{"compound": "Ni3In", "space_group": "I4/mmm", "method": "r²SCAN", "unit cell volume (Z = 2) [Å³]": 101.1}
{"compound": "CuIn", "space_group": "Pm-3m", "method": "MACE-MPA-0 (machine-learned potential)", "unit cell volume (2 atoms) [Å³]": 35.57}
{"compound": "TaPt2Te6", "space_group": "C2/m", "method": "r2SCAN+D3(BJ)", "unit cell volume [Å³]": 482.9, "number of atoms in the cell": 18, "volume per atom [Å³]": 26.83}
{"compound": "C14H10N2O", "space_group": "P21", "method": "r2SCAN+rVV10", "unit cell volume [Å³]": 540.0, "number of atoms in the cell": 54}
{"compound": "CuPt-type GaSb0.5As0.5", "method": "PBE", "unit cell volume (hexagonal axes, 12 atoms) [Å³]": 326.5}
{"compound": "Ga3AlBN5", "space_group": "R3m", "method": "PBEsol", "unit cell volume (hexagonal axes, Z = 3) [Å³]": 303.1}
{"compound": "HfSi3CGe3", "space_group": "Pmm2", "method": "PBEsol", "unit cell volume [Å³]": 154.3, "number of atoms in the cell": 8}
{"compound": "cubic double perovskite Ba2MgWO6", "method": "BLYP", "unit cell volume [Å³]": 569.7, "number of formula units Z": 4, "volume per atom [Å³]": 14.24}
{"compound": "Cs2Ga2BiAsO", "space_group": "Cm", "method": "HSE06", "unit cell volume (14 atoms) [Å³]": 421.4}
{"compound": "rock-salt CaTe", "space_group": "Fm-3m", "method": "revPBE", "unit cell volume (Z = 4) [Å³]": 269.8, "volume per atom [Å³]": 33.73}
{"compound": "Sc2AgZn6", "space_group": "P6/mmm", "method": "r²SCAN", "unit cell volume [Å³]": 148.7, "number of formula units Z": 1}
{"compound": "Ta2MoO7", "space_group": "P4/mmm", "method": "r2SCAN+U+rVV10", "unit cell volume [Å³]": 127.7, "number of atoms in the cell": 10}
{"compound": "Ti3MoSi2C6", "space_group": "C2", "method": "PBEsol", "unit cell volume [Å³]": 287.5, "number of formula units Z": 2}
{"compound": "GaTeCl", "space_group": "Pnnm", "method": "rev-vdW-DF2", "unit cell volume (12 atoms) [Å³]": 347.3, "volume per atom [Å³]": 28.94}
{"compound": "Co3RuNi4Si4", "space_group": "Pm", "method": "PBEsol", "unit cell volume (12 atoms) [Å³]": 130.1, "volume per atom [Å³]": 10.84}
{"compound": "K2Sc2GeS5", "space_group": "R3m", "method": "r2SCAN+rVV10", "unit cell volume (hexagonal axes) [Å³]": 668.4, "number of atoms in the cell": 30, "volume per atom [Å³]": 22.28}